Computed values

Task: estimate the PET-OMat-S (machine-learned potential) result for NaNi2In2 (C2/m, no. 12) (with the lattice vectors of SrNi2In2).
Answer: GH 16.22 GPa, VRH-averaged elastic modulus E 41.87 GPa, ν (Hill average) 0.291, longitudinal sound velocity vl (polycrystalline) 3.125 km s⁻¹, polycrystalline shear wave velocity 1.696 km s⁻¹ and elastic-constant Debye temperature TD 201.7 K

Q: What does r²SCAN+rVV10 give for LaAlTe3 (Pnma)?
A: The distance to the convex hull is 78 meV atom⁻¹, the crystal binding energy relative to isolated atoms is 4.22 eV per atom, the calculated density is 6.08 g/cm3 and the energy of formation including the spin-orbit interaction is -1.120 eV per atom.